According to r²SCAN, YScCu [P-62m] has an elastic constant C11 of 91.7 GPa, an elastic constant C12 of 73.0 GPa, an elastic constant C13 of 42.6 GPa, an elastic constant C33 of 113 GPa and an elastic constant C44 of 48.4 GPa. According to r²SCAN, CaMg2Au8 [C2/m] has an elastic constant C11 of 139 GPa, an elastic constant C12 of 94.4 GPa, an elastic constant C13 of 80.8 GPa, an elastic constant C22 of 134 GPa, an elastic constant C23 of 92.0 GPa and an elastic constant C33 of 137 GPa. At the r²SCAN level, Ca2NiRh4As3 [P-4m2] shows an elastic constant C11 of 181 GPa, an elastic constant C12 of 98.9 GPa, an elastic constant C13 of 119 GPa, an elastic constant C33 of 200 GPa, an elastic constant C44 of 43.2 GPa and an elastic constant C66 of 51.6 GPa. At the r²SCAN level, Li3Ca2PaS6 [C2/m] shows an elastic constant C44 of 15.6 GPa, an elastic constant C55 of 18.7 GPa, an elastic constant C66 of 29.2 GPa, an elastic constant C15 of 3.3 GPa, an elastic constant C25 of -8.3 GPa and an elastic constant C35 of -3.2 GPa. According to r²SCAN, K3TcO2(CN)4 [P-1] has an elastic constant C45 of 0.0 GPa, an elastic constant C46 of 0.1 GPa and an elastic constant C56 of 1.1 GPa. According to r²SCAN, Y4InC2S [P-6m2] has an elastic constant C11 of 172 GPa, an elastic constant C12 of 56.8 GPa, an elastic constant C13 of 36.4 GPa, an elastic constant C33 of 178 GPa and an elastic constant C44 of 42.0 GPa. At the r²SCAN level, Ta4C3 [C2/m] shows an elastic constant C44 of 176 GPa, an elastic constant C55 of 146 GPa, an elastic constant C66 of 146 GPa, an elastic constant C15 of -19.4 GPa, an elastic constant C25 of 28.6 GPa and an elastic constant C35 of -15.7 GPa. According to r2SCAN+rVV10, Ag3VSe2S2 [Cmm2] has an elastic constant C44 of 5.2 GPa, an elastic constant C55 of 4.2 GPa and an elastic constant C66 of 17.5 GPa.